Calculated properties

Calculations on Au on Ta's site in amorphous Ta2O5 (mean over sites, Fermi level at the valence band's top, against fcc Au and bcc Ta) with DFT (r2SCAN) (remark: the same calculation in HSE06 failed its lab check; a learned potential made the glass) yield a formation energy of the 0 charge state of 12.39 eV, a formation energy of the -1 charge state of 13.58 eV, a formation energy of the -2 charge state of 14.54 eV, a formation energy of the -3 charge state of 17.01 eV and a formation energy of the -4 charge state of 18.98 eV.